{"compound": "SrMgCr(PO4)2", "space_group": "P-1", "method": "DFT (r2SCAN)", "B0 [GPa]": 90}
{"compound": "wurtzite AlN", "space_group": "P63mc", "system": "hydrogen-carbon pair (H_i–C_N)", "method": "hybrid DFT (HSE06)", "remark": "C_N–H_i(+4) may not be converged", "(+1/+4) CTL above the VBM [eV]": 0.16, "(+1/+4) CTL below the CBM [eV]": 5.44}
{"compound": "Ca3In2As4", "space_group": "C2/m", "method": "PET-OMat-S (machine-learned potential)", "enthalpy of formation [eV/atom]": -0.8}
{"compound": "SrYCuSe2S", "space_group": "Cmcm", "method": "DFT (r2SCAN)", "mean polar LO phonon energy [meV]": 27}
{"compound": "NiAs-type CrSb", "method": "DFT (r2SCAN)", "298 K rms displacement ⟨u_c²⟩^(1/2) of chromium atoms [angstrom]": 0.076, "rms thermal displacement of Cr atoms normal to the c axis at 298 K [angstrom]": 0.079, "298 K rms displacement ⟨u_c²⟩^(1/2) of antimony atoms [angstrom]": 0.086, "rms thermal displacement of Sb atoms normal to the c axis at 298 K [angstrom]": 0.075}
{"compound": "K2CuAs", "space_group": "Cmcm", "method": "r²SCAN with spin–orbit coupling", "remark": "The undoped crystal's own electrons and holes change the coefficient by 10 μV/K or more up to 10¹⁸ per cm³ at 900 K, and the second set's often at heavier doping and lower temperature too. Those values hang on the gap, and on giving electrons and holes the same relaxation time. r2SCAN usually makes a gap too narrow. HSE06 gives these bands a gap of 1.87 eV", "σaa/τ at zero doping and T = 900 K [×10¹⁸ per Ω m s]": 0.0012, "undoped electrical conductivity over relaxation time along the b axis at 900 K [×10¹⁸ per Ω m s]": 0.0013, "σc/τ (undoped, 900 K) [×10¹⁸ per Ω m s]": 0.0051}
{"compound": "C15 GdFe2", "method": "optB86b-vdW", "V/N [Å³ per atom]": 16}
{"compound": "Cd3Zn3Se5Te", "space_group": "Cm", "system": "indium replacing cadmium (In_Cd) (site 2 of 3), on 1 of 9 sublattice sites", "method": "BEEF-vdW", "remark": "doubtful: it includes the strain energy of another functional's geometry", "substitution energy [eV]": 0.9}
{"compound": "SrBiPuO6", "space_group": "P-31c", "method": "r²SCAN+U", "magnetic moment [μB/atom]": 0.0}
{"compound": "RbHTeOF4", "space_group": "C2/c", "method": "DFT (r2SCAN)", "enthalpy of formation [eV/atom]": -2.2}
{"compound": "Cu2SiTe2S", "space_group": "Imm2", "method": "r²SCAN+rVV10", "enthalpy of formation [eV/atom]": -0.2}
{"compound": "P-4m2 InGaAs2(100) [zincblende (110)] on R-3m RbLuS2(10-14)", "method": "r²SCAN+rVV10", "work of separation per unit area [J/m2]": 0.54, "shortest interfacial contact distance [angstrom]": 2.63, "interfacial dipole [eV]": 1.21}
{"compound": "NiO", "space_group": "Fm-3m", "measured": "linear thermal expansion coefficient 14 10⁻⁶/K", "method": "r²SCAN+U", "average linear CTE at 100 K [×10⁻⁶ K⁻¹]": 3.3, "average linear CTE at 200 K [×10⁻⁶ K⁻¹]": 7.7, "average linear CTE at room temperature [×10⁻⁶ K⁻¹]": 9.8, "average linear CTE at 400 K [×10⁻⁶ K⁻¹]": 10.7, "average linear CTE at 500 K [×10⁻⁶ K⁻¹]": 11.2, "average linear CTE at 700 K [×10⁻⁶ K⁻¹]": 11.6}
{"compound": "CuAu-I-type GaSb0.5As0.5", "system": "carbon replacing arsenic (C_As)", "method": "r²SCAN+rVV10 with HSE06 band edges", "(−1/0) CTL above the VBM [eV]": 0.02, "(−1/0) CTL below the CBM [eV]": 0.64}
{"compound": "ordered Sn0.5Ge0.5Se", "system": "bismuth replacing selenium (Bi_Se) (next to 2 Ge and 1 Sn) in a sheet, on 1 of 16 sublattice sites", "method": "DFT (r2SCAN)", "remark": "doubtful: it relaxed to a cell whose proportions differ from the given one's by over 8%", "calculated largest energy gap near the Fermi level [eV]": 0.848, "calculated HOMO-LUMO energy gap ΔEHL [eV]": 0.000}
{"compound": "Y3RuZn2", "space_group": "P4/mmm", "method": "DFT (r2SCAN)", "absorption cross section per unit volume of a small sphere in water from 400 to 700 nm [μm²/μm³]": 18, "absorption cross section per unit volume of a small sphere in water from 700 to 1350 nm [μm²/μm³]": 8.0}
{"compound": "InAlO3", "space_group": "P63/mmc", "method": "full matrix elements in PBEsol, on HSE06's bands", "μn computed using full matrix elements [cm² V⁻¹ s⁻¹]": 310, "μp (full-matrix-element calculation) [cm² V⁻¹ s⁻¹]": 10}
{"compound": "Zn3CoFe8O16", "space_group": "P-4m2", "system": "at T = 300 K", "method": "r²SCAN+U", "ω at 50% κph accumulation (100 nm grains) [cm-1]": 89, "ω at 90% κph accumulation (100 nm grains) [cm-1]": 235}
{"compound": "Ba2AgAu4Zn3", "space_group": "P-4m2", "method": "DFT (r2SCAN)", "position of the reflectivity dip [nm]": 660, "R at the reflectance dip [%]": 61}
{"compound": "V4InAlC2(11-20) surface", "space_group": "P-6m2", "system": "7.3-Å-thick slab", "method": "DFT (PBEsol)", "electron work function [eV]": 3.9}
{"compound": "Y3Zn2Al", "space_group": "P4/mmm", "method": "DFT (r2SCAN)", "ε2 at 3 eV excluding the intraband (Drude) term": 15, "ε2 at 5 eV excluding the intraband (Drude) term": 4.5}
{"compound": "Pd2Ni(001) surface", "space_group": "I4/mmm", "system": "21.8-Å-thick slab", "method": "WC", "average DOS within approximately ±0.2 eV of the Fermi level [states/eV per atom]": 1.492, "degree of spin polarisation around EF [%]": -66.82, "largest local magnetic moment (spin contribution) [μ_B]": 0.897}
{"compound": "Yb2SnTaO6", "space_group": "C2/m", "method": "DFT (r2SCAN)", "magnetic moment [μB/atom]": 0.1}
{"compound": "hexagonal RbZnF3", "system": "holes", "method": "HSE06 with spin–orbit coupling", "remark": "The holes are so heavy that they may hop rather than move in bands, which the calculation assumes", "600 K Seebeck coefficient when doped to 1e+18 carriers per cubic centimeter [μV K⁻¹]": 843, "600 K Seebeck coefficient when doped to 1e+19 carriers per cubic centimeter [μV K⁻¹]": 644, "600 K Seebeck coefficient when doped to 1e+20 carriers per cubic centimeter [μV K⁻¹]": 446, "600 K Seebeck coefficient when doped to 1e+21 carriers per cubic centimeter [μV K⁻¹]": 244}